When monoclinic LaNbO4(010) with a fcc Au(110) overlayer is calculated with r2SCAN+rVV10 with HSE06 band edges (remark: this method failed a lab check: a barrier's change between two metals on one substrate), the electron Schottky barrier is 1.58 eV and the hole Schottky barrier is 3.68 eV.

We ran r2SCAN+rVV10 with HSE06 band edges on monoclinic Al2O3(100) with a monoclinic Pd7Se2(001) overlayer (remark: this method failed a lab check: a barrier's change between two metals on one substrate) and found that its electron Schottky barrier is 2.91 eV and its hole Schottky barrier is 3.73 eV.

We ran r2SCAN+rVV10 with HSE06 band edges on rhombohedral CuInO2(01-12) with a rock-salt NdSb(100) overlayer (remark: this method failed a lab check: a barrier's change between two metals on one substrate; 4f levels left out) and found that its electron Schottky barrier is 0.192 eV and its hole Schottky barrier is 1.49 eV.

When the interface between PtSi and Si(001), with segregated Sr is calculated with r2SCAN with HSE06 band edges (remark: this method failed its lab check), the electron Schottky barrier is 0.46 eV and the hole Schottky barrier is 0.66 eV.

When La-terminated La2SiO5(010) covered by TiN(001) is calculated with r2SCAN+rVV10 with HSE06 band edges, the electron Schottky barrier is 1.61 eV.

We ran r2SCAN with HSE06 band edges on the interface between Pt5Ga3 and AlN(10-10) (remark: this method failed its lab check) and found that its electron Schottky barrier is 2.99 eV and its hole Schottky barrier is 2.62 eV.

When amorphous Al0.9Sc0.1O0.91N0.39 on 4H-SiC is calculated with r2SCAN with hybrid band edges (remark: a learned potential made the glass; this method failed a lab check: barrier for electrons), the ΔE_c (barrier for electrons) is 0.608 eV.

When Yb on GaSb(110) is calculated with r2SCAN with HSE06 band edges (remark: this method failed a lab check: a barrier's change between two contacts on one III–V crystal; this method failed a lab check: a barrier's change between two nitrides or other such compounds on Si or Ge), the electron Schottky barrier is 0.16 eV and the hole Schottky barrier is 0.38 eV.

When the interface between Mo3Si and InGaP2(001) is calculated with r2SCAN with HSE06 band edges (remark: this method failed a lab check: a barrier's change between two contacts on one III–V crystal; this method failed a lab check: a barrier's change between two nitrides or other such compounds on Si or Ge), the electron Schottky barrier is 0.775 eV and the hole Schottky barrier is 0.958 eV.

We ran r2SCAN with HSE06 band edges on the interface between VSi2 and Si(001), with segregated Sr (remark: this method failed its lab check) and found that its electron Schottky barrier is 0.39 eV and its hole Schottky barrier is 0.73 eV.

We ran r2SCAN with HSE06 band edges on YZn3 on 6H-SiC(0001) (remark: this method failed its lab check) and found that its electron Schottky barrier is 0.93 eV and its hole Schottky barrier is 1.98 eV.

When P63/mmc Zr3Al3C5(0001) on F-43m CdTe(111)B is calculated with r2SCAN+rVV10 with HSE06 band edges (remark: this method failed a lab check: a barrier's change between two metals on one substrate), the electron Schottky barrier is 0.89 eV and the hole Schottky barrier is 0.40 eV.